Computed values

formula, symmetry, theory, result
GaF, "P4/nmm, tetragonal", r²SCAN+U, cell volume V 64.20 Å³; number of formula units Z 2; volume per atom 16.05 Å³
NbTaAu6S8, "P-4m2, tetragonal", r²SCAN+D3(BJ), volume of the unit cell 405.0 Å³; number of atoms in the cell 16
Sr2AuGa, P21/m, r²SCAN, unit cell volume 243.4 Å³; number of atoms in the cell 8; volume per atom 30.43 Å³
CsAuCuI3, Ama2, WC, unit cell volume (24 atoms) 812.6 Å³
SnCd2Mg2SiO8, "Imm2, orthorhombic", PBEsol, volume of the conventional unit cell 326.6 Å³; number of formula units Z 2; volume per atom 11.67 Å³
La2Yb2Te5, Pnma, r²SCAN+rVV10, volume of the unit cell 1170 Å³; number of atoms in the cell 36
Sr2RbCsAs2, "P4mm, tetragonal", LAK, volume of the conventional unit cell 247.0 Å³; number of atoms in the cell 6
Mo5Nb2, "R-3m, rhombohedral", PBEsol, "volume of the conventional unit cell (hexagonal axes, 21 atoms) 333.7 Å³"